DFT results

According to r2SCAN+rVV10, the (110) surface of monoclinic K3BP2 in C2/c, monoclinic (terminated by KP over K, from the bulk band edges) has a surface ionisation energy of 3.1 eV.
According to r2SCAN, hexagonal Ba3CoN3 in P63/m, hexagonal has a formation enthalpy of -0.6 eV per atom.
According to r2SCAN, rhombohedral scandium dihydrogen phosphate in R3c, rhombohedral has a total (electronic + ionic) dielectric constant of 5.
At the r2SCAN+U shifted to the HSE06 gap level, cubic Fr2TlFeF6 in Fm-3m, cubic shows an E_onset (direct absorption, α = 10/μm) of 5.08 eV, a direct absorption coefficient at 589 nm of 0.00 per μm and an ideal solar cell efficiency η (thickness L = 0.5 μm, direct absorption) of 0.0 %.